Calculated properties

We ran DFT-r2SCAN on Y2RuGe (Amm2) (remark: metallic, and in good metals electrons carry most of the heat) and found that its bulk modulus divided by modulus of rigidity is 2.68, its speed of longitudinal sound waves is 4.52 km/s, its speed of sound (transverse waves) is 2.26 km/s, its mean acoustic wave velocity is 2.53 km/s, its Debye temperature (ΘD) is 268 K and its theoretical minimum κL is 0.64 W/(m·K).

When LaPtAl4Ge2 (R-3m) is calculated with DFT-r2SCAN (remark: metallic, and in good metals electrons carry most of the heat), the bulk modulus divided by modulus of rigidity is 1.68, the speed of longitudinal sound waves is 5.28 km/s, the speed of sound (transverse waves) is 3.04 km/s, the mean acoustic wave velocity is 3.38 km/s, the Debye temperature (ΘD) is 368 K and the theoretical minimum κL is 0.85 W/(m·K).

When BaCoP2O7 (P-1) is calculated with r2SCAN+U, the bulk modulus divided by modulus of rigidity is 1.88, the speed of longitudinal sound waves is 4.95 km/s, the speed of sound (transverse waves) is 2.76 km/s, the mean acoustic wave velocity is 3.08 km/s, the Debye temperature (ΘD) is 388 K and the theoretical minimum κL is 1.0 W/(m·K).

We ran DFT-r2SCAN on W5Ta4Ti (P4/mmm) (remark: metallic, and in good metals electrons carry most of the heat) and found that its bulk modulus divided by modulus of rigidity is 3.71, its speed of longitudinal sound waves is 4.42 km/s, its speed of sound (transverse waves) is 1.97 km/s, its mean acoustic wave velocity is 2.22 km/s, its Debye temperature (ΘD) is 259 K and its theoretical minimum κL is 0.71 W/(m·K).

When AuYOSe (Cmme) is calculated with DFT-r2SCAN, the bulk modulus divided by modulus of rigidity is 2.29, the speed of longitudinal sound waves is 4.12 km/s, the speed of sound (transverse waves) is 2.16 km/s, the mean acoustic wave velocity is 2.42 km/s, the Debye temperature (ΘD) is 271 K and the theoretical minimum κL is 0.66 W/(m·K).

When Ir5Cr4V (P4/mmm) is calculated with DFT-r2SCAN (remark: metallic, and in good metals electrons carry most of the heat), the bulk modulus divided by modulus of rigidity is 1.80, the speed of longitudinal sound waves is 5.21 km/s, the speed of sound (transverse waves) is 2.95 km/s, the mean acoustic wave velocity is 3.28 km/s, the Debye temperature (ΘD) is 408 K and the theoretical minimum κL is 1.1 W/(m·K).

When RhNi5Sc6 (Cmmm) is calculated with DFT-r2SCAN (remark: metallic, and in good metals electrons carry most of the heat), the bulk modulus divided by modulus of rigidity is 2.47, the speed of longitudinal sound waves is 5.66 km/s, the speed of sound (transverse waves) is 2.90 km/s, the mean acoustic wave velocity is 3.25 km/s, the Debye temperature (ΘD) is 386 K and the theoretical minimum κL is 1.0 W/(m·K).

When Co4SrO8 (C2/m) is calculated with r2SCAN+U, the bulk modulus divided by modulus of rigidity is 1.91, the speed of longitudinal sound waves is 6.09 km/s, the speed of sound (transverse waves) is 3.38 km/s, the mean acoustic wave velocity is 3.77 km/s, the Debye temperature (ΘD) is 486 K and the theoretical minimum κL is 1.3 W/(m·K).